DFT results

With PBEsol+DMFT, we obtain for Ni5SiAs (P4/mmm, tetragonal) an electronic heat capacity coefficient γ of 12.334 mJ/(mol K²).
With PBEsol+DMFT, we obtain for TiMoN (P4/nmm, tetragonal) an electronic heat capacity coefficient γ of 3.936 mJ/(mol K²).
Calculations on VMoSb4 (Cm) with PBEsol+DMFT yield an electronic heat capacity coefficient γ of 11.796 mJ/(mol K²).
With PBEsol+DMFT, we obtain for Ni2Se3 (R-3, rhombohedral) an electronic heat capacity coefficient γ of 7.615 mJ/(mol K²).
With PBEsol+DMFT, we obtain for VSb4 (C2/c, monoclinic) an electronic heat capacity coefficient γ of 18.415 mJ/(mol K²).
With PBEsol+DMFT, we obtain for MgRh4ZnGa2 (P4/mmm) (P4/mmm order with 100% unlike pairs) an electronic heat capacity coefficient γ of 5.680 mJ/(mol K²).
With PBEsol+DMFT, we obtain for Ni2CuAuTe8 (C2/m, monoclinic) an electronic heat capacity coefficient γ of 17.65 mJ/(mol K²).
Calculations on MAX-phase Ti2GaN with PBEsol+DMFT yield an electronic heat capacity coefficient γ of 5.204 mJ/(mol K²).